Calculated properties

PET-OMat-S (machine-learned potential) gives CoLa₂Ba (P3̄m1, #164) a G_H of 9.76 GPa, a VRH Young's modulus of 24.97 GPa, a single-crystal elastic constant C11 of 39.04 GPa, a single-crystal elastic constant C12 of 16.33 GPa, a single-crystal elastic constant C13 of 9.43 GPa and a single-crystal elastic constant C33 of 26.50 GPa.
PBEsol+D3 predicts that Zn₂Hg₄MgTe₇ (Imm2, #44) (remark: doubtful: it includes the strain energy of another functional's geometry) has an enthalpy of formation of -0.20 eV per atom.
r2SCAN predicts that Mn₈Si (Fmm2, #42) has a modulus of elasticity in shear of 57.9 GPa, an elastic modulus of 141 GPa, a ν of 0.22, a density of 6.39 g/cc, a bulk modulus of 84.1 GPa and an A^U of 3.0.
r²SCAN+U and HSE06 predicts that MnYF₇ (P2₁/c, #14) has an ε_inf of 2.51, a lattice contribution to the static dielectric constant of 5.04, an optical refractive index of 1.58, a n_max − n_min of 0.010, a reflectivity below the band gap of 0.051 and a high-frequency polarizability α_∞ of 9.38 Å³ per formula unit.
r2SCAN gives Yb₂TeO₆ (P321, #150) a density of 7.95 g/cc.
PBEsol gives Al₄CuAg (R3̄m, #166) a softest optical mode frequency at q = 0 (negative if unstable) of 85.55 cm⁻¹, a phonon-induced electrical resistivity parallel to the basal plane at 300 K of 5.582 μΩ·cm, a c-axis electron-phonon resistivity at 300 K of 5.990 μΩ·cm, a total EPC strength λ of 0.310 and a mean free path l_e of conduction electrons at 300 K of 18.50 nm.
r²SCAN+rVV10 predicts that the Cu₂WS₄(001) (I4̄2m)/SrWO₄(001) (I4₁/a) interface has a work of separation W_sep of 0.408 J/m2, a closest atomic contact across the interface of 3.06 Å and an interface dipole potential of -0.494 eV.
r²SCAN+U predicts that Cs2Cu3CoF10 (P-1) has a magnetization M of 0.00 Bohr magnetons per atom.
r²SCAN+rVV10 gives the InGaSb₂(100) (P4̄m2) [zincblende (110)]/GaP(110) (F4̄3m) interface a work of separation W_sep of 0.72 J/m2, a closest atomic contact across the interface of 2.55 Å and an interface dipole potential of -0.40 eV.
r2SCAN predicts that Hf2TiVO8 (Pmm2) (at 3 GPa) has a volume per atom of 12.3 A^3/atom.
r²SCAN+U+rVV10 predicts that Mn₂AgCl₈ (P1̄, #2) has a volume per atom of 23.7 A^3/atom.
r2SCAN gives AgCu₂Pd₅La₂ (P4/mbm, #127) a volume per atom of 17.9 A^3/atom.
r2SCAN predicts that the (210) facet of Sn₂GaTa₅ (I4/mcm, #140) has a work function Φ of 4.23 eV.
r2SCAN gives dehydrated K-natrolite (Al₂K₂Si₃O₁₀) a density of 2.51 g/cc.
r2SCAN gives Ag₂ErDyO₄ (P3̄m1, #164) a VB1–VB2 splitting of 0.00 eV.
r2SCAN gives CaSiO3 (Cmcm) a softest optical mode frequency at q = 0 (negative if unstable) of 184.7 cm⁻¹, a directionally averaged lattice thermal conductivity κ_L at 300 K of 24.64 W/m-K and a mean phonon thermal conductivity κ_ph at 300 K, excluding phonon-isotope scattering of 25.06 W/m-K. Experimentally, CaSiO3 (wollastonite, P-1) has a thermal conductivity of 4.04 W/(m K) (298 K).